When NaLiSn$_{2}$S$_{4}$ [Fmm2] is calculated with r²SCAN, the permittivity at 633 nm (ε1) is 2.9 and the permittivity at 633 nm (ε2) is 1.7. We ran r²SCAN+rVV10 shifted to the HSE06 gap on C$_{16}$H$_{15}$N$_{3}$OS [P$\bar{1}$] and found that its refractive index at long wavelengths is 1.80, its electronic permittivity is 3.23, its refractive index at 589 nm is 1.84, its birefringence at long wavelengths is 0.186, its birefringence at 589 nm is 0.208 and its Abbe number is 23. We ran r²SCAN on Au4Si [I-42m] and found that its shear modulus is 27.0 GPa, its Young's modulus is 75.6 GPa, its Poisson ratio is 0.40, its density is 15 g/cm³, its hydrostatic bulk modulus is 114 GPa and its universal anisotropy index is 1.9. When Mg2Pt9Sn [P4/mmm] is calculated with vdW-DF-cx, the density of states within about 0.4 eV of the Fermi level is 0.692 states/eV per atom. When Y8PdCu2 [C2/m] is calculated with r²SCAN, the elastic constant (C11) is 72.8 GPa, the elastic constant (C12) is 36.6 GPa, the elastic constant (C13) is 45.9 GPa, the elastic constant (C22) is 85.4 GPa, the elastic constant (C23) is 38.1 GPa and the elastic constant (C33) is 81.1 GPa. We ran r²SCAN+U on In$_{3}$PuCl$_{6}$ [P2$_{1}$/c] and found that its mean Bader basin volume (In) is 31.9 Å³, its mean Bader basin volume (Pu) is 20.4 Å³ and its mean Bader basin volume (Cl) is 33.8 Å³. We ran r²SCAN+U on SrCo$_{3}$(PO$_{4}$)$_{3}$ [Imma] (at 300 kelvin) and found that its cubic forces at classical thermal displacements percent of harmonic is 14, its four phonon percent of heat carrying phonons scattering is 5 and its tunnelling percent of conductivity is 9. We ran r²SCAN+rVV10 on a TiC(100) (Fm$\bar{3}$m)/HfTe$_{2}$(0001) (P$\bar{3}$m1) junction and found that its work of separation is 0.426 J/m², its shortest distance across is 3.18 Å and its contact potential is -0.296 eV. When Sc$_{6}$Pt$_{5}$In [Cmmm] is calculated with r²SCAN, the absorption of a small sphere in water (400 to 700 nm) is 26 μm²/μm³ and the absorption of a small sphere in water (700 to 1350 nm) is 6.7 μm²/μm³. When Mg4CdS5 [I-4m2] is calculated with r²SCAN, the bulk modulus is 60 GPa. We ran r²SCAN+rVV10 with HSE06 band edges on Pm-3m HoRh(110) on F-43m GaSb(110) (remark: this method failed a lab check: a barrier's change between two metals on one substrate; 4f levels left out) and found that its electron barrier is 0.38 eV and its hole barrier is 0.23 eV. We ran MS-PBEl on PtAu [P4/nmm] and found that its density of states within about 0.4 eV of the Fermi level is 0.879 states/eV per atom. When Ba$_{2}$PdAu$_{3}$Zn$_{4}$ [P$\bar{4}$m2] is calculated with r²SCAN, the mean Bader charge (Ba) is 1.32 e, the mean Bader charge (Pd) is -0.68 e, the mean Bader charge (Au) is -1.00 e and the mean Bader charge (Zn) is 0.26 e. We ran HSE06 on Ba$_{2}$AuIn$_{4}$Ge$_{3}$ [C222] and found that its density of states within about 0.4 eV of the Fermi level is 0.324 states/eV per atom. We ran r²SCAN+rVV10 on HfZr$_{3}$O$_{8}$ [P1] and found that its bulk modulus is 216 GPa. We ran r²SCAN+rVV10 with HSE06 band edges on a CuInO$_{2}$(01$\bar{1}$2) (R$\bar{3}$m)/AlGaN$_{2}$(010) (Pmc2$_{1}$) [wurtzite (10-10)] junction and found that its valence offset (film less substrate) is 1.20 eV and its conduction offset (film less substrate) is -1.50 eV. When free holes in Y$_{3}$In$_{3}$HfSe$_{8}$ [R$\bar{3}$m] is calculated with HSE06+SOC, the Seebeck coefficient at 300 K (doping 1e+18 per cm³) is 323 μV/K, the Seebeck coefficient at 300 K (doping 1e+19 per cm³) is 144 μV/K and the Seebeck coefficient at 300 K (doping 1e+20 per cm³) is 40 μV/K. We ran HSE06 on Pb$_{2}$AlNbO$_{6}$ [Fm$\bar{3}$m] and found that its mean electron mass is 0.58 electron masses. When Cs$_{2}$In$_{2}$Cl$_{5}$ [Imma] is calculated with r²SCAN+rVV10, the band centre from the Fermi level (filled shells, Cl 3p) is -4.63 eV. We ran r²SCAN on BiPTe$_{2}$I$_{2}$ [Pm] (remark: doubtful: it includes the strain energy of another functional's geometry) and found that its energy of formation is -0.2 eV per atom. When BaRhIrSb2 [I-4m2] is calculated with r²SCAN+rVV10, the field gradient Vzz (Ba) is -5.66 ×10²¹ V/m², the field gradient's asymmetry (Ba) is 0.00, the quadrupole coupling size (Ba) is 32.3 MHz, the highest NQR line (Ba) is 16.2 MHz, the field gradient Vzz (Sb) is -5.53 ×10²¹ V/m² and the field gradient's asymmetry (Sb) is 0.06. We ran PET-OMAD-S (machine-learned potential) on In8P3Sb5 [P3m1] and found that its energy of formation is -0.1 eV per atom. We ran r²SCAN on Zr$_{6}$NiAu$_{2}$ [P$\bar{6}$2m] and found that its wavelength (dip in reflectance) is 620 nm and its reflectance (dip in reflectance) is 55 %. We ran r²SCAN+rVV10 on C$_{24}$H$_{22}$CoN$_{8}$O$_{4}$S$_{2}$ [P$\bar{1}$] and found that its nearest neighbours (C–S) is 1.63 Å and its nearest neighbours (Co–N) is 2.06 Å.